DFT results

melt-quenched amorphous Ge46Si17Te10Se27 (at.%); r2SCAN+rVV10 (remark: a learned potential made the glass); harmonic heat capacity (100 K) 0.214 J/(g K); harmonic heat capacity (150 K) 0.264 J/(g K); harmonic heat capacity (200 K) 0.292 J/(g K); harmonic heat capacity (250 K) 0.309 J/(g K); harmonic heat capacity (300 K) 0.318 J/(g K); harmonic heat capacity (400 K) 0.329 J/(g K)
BaBAsO5 (space group P3121), at 300 K; r²SCAN; frequency below which heat is carried (50%) 82 cm-1; frequency below which heat is carried (90%) 610 cm-1
AlN(000-1) with a ZrCr2 overlayer; r²SCAN; interface energy 2.31 J/m²
Ni3Zr on amorphous SiO2; r2SCAN with HSE06 band edges (remark: a learned potential made the glass; doubtful); hole barrier 5.29 eV
Au1 F5 (space group C2/c); r2SCAN+rVV10; states at the Fermi level per eV per atom of its element (Au 5d) 0.75; states at the Fermi level per eV per atom of its element (F 2p) 0.40
S2 Sn1 Sr1(010) surface (space group P2_1/c), SrSnS-terminated, with S beneath, from the bulk band edges; HSE; surface ionization energy 4.0 eV
Bi2 O6 Rh1 Zn1 (space group R3); r²SCAN; magnetisation 0.092 T; spin polarisation at Fermi level -67 %
Ag4 Cu1 Zn5 (space group P4/mmm); r²SCAN; shear modulus 27.2 GPa; Young's modulus 75.4 GPa; Poisson ratio 0.39; density 9.17 g/cm³; hydrostatic bulk modulus 111 GPa; universal anisotropy index 14
Pd3 Te2 (space group Cmcm); r²SCAN; electron phonon coupling lambda 0.74; three lowest branches share of lambda 26 %; superconducting temperature 2.9 K; superconducting temperature anisotropic 3.1 K; superconducting temperature by McMillan's formula 3.1 K; superconducting temperature by Allen and Dynes formula 3.3 K
Tl3U3TiS8 (space group R-3m); HSE; calculated band gap 0.0 eV
Br8 Ge1 In6 (space group R-3); r2SCAN+rVV10; volume 34 Å³ per atom
Au1 Sc2 Sn1 (space group I4/mmm); r²SCAN; sizes of spin moments (with spin-orbit coupling, Sc) 0.22 μB